DFT results

With r²SCAN, of the electrons alone, at long wavelengths, we obtain for KCuBeCl4 (I-4) a RI of 1.659 and an optical anisotropy Δn of 0.042.
Calculations on AgZnPO4 (I-4) with r²SCAN, of the electrons alone, at long wavelengths yield a RI of 1.749 and an optical anisotropy Δn of 0.043.
With r²SCAN, of the electrons alone, at long wavelengths, we obtain for BaY2O4 (Pnma) a RI of 2.002 and an optical anisotropy Δn of 0.029.
Calculations on weberite-type Sm3NbO7 (C2221) with r²SCAN, of the electrons alone, at long wavelengths yield a RI of 2.119 and an optical anisotropy Δn of 0.045.